DFT results

compound; symmetry; theory; result
CrAu4; I4/m, #87; r²SCAN; "plasma frequency 4.71 eV; rms Fermi velocity 7.46 ×10⁵ m/s; resistivity times mean free path 17.7 ×10⁻¹⁶ Ω m²; lowest plasma frequency 4.39 eV; highest plasma frequency 5.29 eV; resistivity times mean free path along best axis 13.8 ×10⁻¹⁶ Ω m²"
Ta8CN7; Fm-3m; r²SCAN; "plasma frequency 7.64 eV; rms Fermi velocity 7.92 ×10⁵ m/s; resistivity times mean free path 6.97 ×10⁻¹⁶ Ω m²"
LiMg2Pt5; I4/mmm, #139; r²SCAN; "plasma frequency 5.61 eV; rms Fermi velocity 5.62 ×10⁵ m/s; resistivity times mean free path 9.55 ×10⁻¹⁶ Ω m²; lowest plasma frequency 5.18 eV; highest plasma frequency 5.82 eV; resistivity times mean free path along best axis 9.09 ×10⁻¹⁶ Ω m²"
Ba2GeSi2; C2/m, #12; r²SCAN; "plasma frequency 2.78 eV; rms Fermi velocity 4.74 ×10⁵ m/s; resistivity times mean free path 32.6 ×10⁻¹⁶ Ω m²; lowest plasma frequency 1.83 eV; highest plasma frequency 3.84 eV; resistivity times mean free path along best axis 19.0 ×10⁻¹⁶ Ω m²"
YMgRh4Sb2; R-3m, #166; r²SCAN; "plasma frequency 4.08 eV; rms Fermi velocity 4.55 ×10⁵ m/s; resistivity times mean free path 15.8 ×10⁻¹⁶ Ω m²; lowest plasma frequency 3.67 eV; highest plasma frequency 4.27 eV; resistivity times mean free path along best axis 15.4 ×10⁻¹⁶ Ω m²"
Mn3VS6; R3, #146; r²SCAN; "plasma frequency 1.13 eV; rms Fermi velocity 1.81 ×10⁵ m/s; resistivity times mean free path 75.2 ×10⁻¹⁶ Ω m²; lowest plasma frequency 0.99 eV; highest plasma frequency 1.37 eV; resistivity times mean free path along best axis 53.8 ×10⁻¹⁶ Ω m²"
RbV3Sb5; P6/mmm, #191; r2SCAN+rVV10; "plasma frequency 2.48 eV; rms Fermi velocity 4.36 ×10⁵ m/s; resistivity times mean free path 36.2 ×10⁻¹⁶ Ω m²; lowest plasma frequency 0.74 eV; highest plasma frequency 2.99 eV; resistivity times mean free path along best axis 24.9 ×10⁻¹⁶ Ω m²"
V2WMn; P4/mmm; r²SCAN; "plasma frequency 4.37 eV; rms Fermi velocity 4.92 ×10⁵ m/s; resistivity times mean free path 13.2 ×10⁻¹⁶ Ω m²; lowest plasma frequency 2.77 eV; highest plasma frequency 4.99 eV; resistivity times mean free path along best axis 10.2 ×10⁻¹⁶ Ω m²"